PbIn<sub>2</sub>CdO<sub>6</sub> in R3; HSE; unit-cell volume (hexagonal axes, 30 atoms) 397.0 Å³; volume per atom 13.23 Å³
TiIrPtNi in Pmmm; r²SCAN; unit cell volume 54.51 Å³; number of atoms in the cell 4
Al<sub>2</sub>CrNb<sub>3</sub>B<sub>2</sub> in P3m1; LDA; cell volume V 110.2 Å³; number of formula units Z 1; volume per atom 13.78 Å³
CuPt-type In<sub>0.5</sub>Al<sub>0.5</sub>P; GFN1-xTB (tight binding); unit cell volume (hexagonal axes) 285.5 Å³; number of atoms in the cell 12; volume per atom 23.79 Å³
RhPt in P4/nmm; SOGGA; volume of the unit cell (Z = 2) 56.40 Å³
Ti<sub>2</sub>ScS<sub>4</sub> in C2/m; r²SCAN; conventional cell volume (Z = 2) 257.3 Å³
LaTcO5 in Cc; r²SCAN; cell volume 431.5 Å³; number of atoms in the cell 28; volume per atom 15.41 Å³
TaLa<sub>2</sub>O<sub>4</sub>Cl<sub>3</sub> in Pmmn; r²SCAN; unit cell volume (Z = 6) 1121 Å³
Ga<sub>2</sub>Mn<sub>3</sub>V<sub>3</sub>N<sub>2</sub> in P-4m2; GGA-PBE; unit-cell volume 116.2 Å³; number of atoms in the cell 10; volume per atom 11.62 Å³
scandium monosulfide (ScS) in Immm; GGA-PBEsol; volume of the unit cell (Z = 2) 68.39 Å³
BiIn<sub>2</sub>S<sub>4</sub> in Imma; r²SCAN; unit-cell volume 728.0 Å³; number of formula units Z 4
Si<sub>5</sub>C<sub>4</sub>Ge in Imm2; GGA-PBEsol; unit cell volume 238.4 Å³; number of formula units Z 2
RbH2PO4 in P21/m; GGA-PBE; conventional cell volume 226.1 Å³; number of formula units Z 2
NbTaN<sub>2</sub> in P-6; GGA-PBE; volume of the conventional unit cell 138.5 Å³; number of formula units Z 3
AuCuSn in Imm2; HSE; unit-cell volume 115.3 Å³; number of formula units Z 2
In<sub>4</sub>Mo<sub>2</sub>Sc in I4/mmm; MS0; conventional cell volume 278.6 Å³; number of formula units Z 2; volume per atom 19.90 Å³
ordered Ge<sub>2.5</sub>Si<sub>0.5</sub>N<sub>4</sub> in I-4; GGA-PBEsol; volume of the conventional unit cell (28 atoms) 311.6 Å³
Hf<sub>2</sub>CN<sub>4</sub> in P-3m1; r2SCAN+rVV10; unit-cell volume 85.40 Å³; number of atoms in the cell 7
tetragonal rutile vanadium dioxide; GGA-PBEsol; unit cell volume 57.77 Å³; number of atoms in the cell 6
ordered Zr<sub>0.5</sub>Hf<sub>0.5</sub>O<sub>2</sub> in P2<sub>1</sub>; GGA-PBEsol; volume of the unit cell 137.8 Å³; number of atoms in the cell 12; volume per atom 11.48 Å³
Au<sub>4</sub>Hf in I4/m; r²SCAN; unit-cell volume (Z = 2) 178.2 Å³; volume per atom 17.82 Å³
GaAlSb2 in P3m1; MACE-MPA-0+D3(BJ) (machine-learned potential); volume of the conventional unit cell 115.3 Å³; number of formula units Z 1; volume per atom 28.81 Å³
Ga<sub>2</sub>Cu<sub>2</sub>SeS<sub>3</sub> in C2; HSE; cell volume 315.3 Å³; number of formula units Z 2
4H-tin disulfide; optB88-vdW; conventional cell volume (Z = 2) 141.8 Å³